First-principles data

tetragonal InTaO4 in I41/a / MACE-MPA-0+D3(BJ) (machine-learned potential) / cell volume V: 277.8 Å³ / number of formula units Z: 4
UNi5 in F-43m / PBEsol / cell volume V (Z = 4): 296.9 Å³
monoclinic ordered Ni4Sn0.5Ge0.5 in C2/m / PBEsol / cell volume V: 252.7 Å³ / number of atoms in the cell: 20
stannite Cu2CdGeSe4 in I-42m / r2SCAN / cell volume V (16 atoms): 369.9 Å³
cubic Li3As in Fm-3m / LDA / cell volume V: 213.2 Å³ / number of formula units Z: 4
tetragonal PdCu8 in I4/mmm / r2SCAN / cell volume V: 213.5 Å³ / number of formula units Z: 2
Pb4CdTe5 in R-3m / PBEsol / cell volume V (hexagonal axes): 960.8 Å³ / number of formula units Z: 3
monoclinic Hf2CoSb in P21/m / r2SCAN / cell volume V: 154.0 Å³ / number of atoms in the cell: 8 / volume per atom: 19.24 Å³
rhombohedral Cu6Te3Se in R3 / PBEsol / cell volume V (hexagonal axes): 549.5 Å³ / number of formula units Z: 3 / volume per atom: 18.32 Å³
SnGeSi6 in P3m1 / PET-MAD-S 1.6 (machine-learned potential) / cell volume V: 177.0 Å³ / number of atoms in the cell: 8 / volume per atom: 22.12 Å³
cubic Li in Im-3m / LDA / cell volume V: 37.03 Å³ / number of atoms in the cell: 2
cubic Sr6ZrO8 in Fm-3m / r2SCAN / cell volume V: 1044 Å³ / number of atoms in the cell: 60 / volume per atom: 17.40 Å³